Computed values

Compound  Space group  Method  Calculated minimum direct band gap [eV]
Al6Si5  No. 167  DD-RSH-CAM  1.117